First-principles data

compound; space group; functional; result
monoclinic MnZn2Se3; Cc; r2SCAN; splitting between the top valence band and the next same-spin band 0.01 eV
monoclinic RhNiAc2O6; P21/c; r2SCAN+U; splitting between the top valence band and the next same-spin band 0.00 eV
rhombohedral TlCd3C4O12; R32; r2SCAN; splitting between the top valence band and the next same-spin band 0.74 eV
trigonal SnPuNaBr6; P-31c; r2SCAN+rVV10; "splitting between the top valence band and the next same-spin band 0.00 eV; energy offset to the valence-band maximum of the other spin channel 0.54 eV"
monoclinic TcYO4Br; C2/m; r2SCAN; splitting between the top valence band and the next same-spin band 0.00 eV
monoclinic VGaO3; P21/m; r2SCAN+U; splitting between the top valence band and the next same-spin band 0.21 eV
O3-CrLiO2; -; r2SCAN+U; splitting between the top valence band and the next same-spin band 0.13 eV
monoclinic AgOsP2O8; C2/m; r2SCAN; splitting between the top valence band and the next same-spin band 0.01 eV
triclinic Cr8O21; P-1; r2SCAN+U; splitting between the top valence band and the next same-spin band 0.01 eV
rhombohedral FeYbF6; R-3; r2SCAN+U; "splitting between the top valence band and the next same-spin band 0.00 eV; energy offset to the valence-band maximum of the other spin channel 1.03 eV"
orthorhombic CuRbCsF4; Cmcm; r2SCAN; splitting between the top valence band and the next same-spin band 0.69 eV
SrCeVO4; I4mm; r2SCAN+U; splitting between the top valence band and the next same-spin band 0.24 eV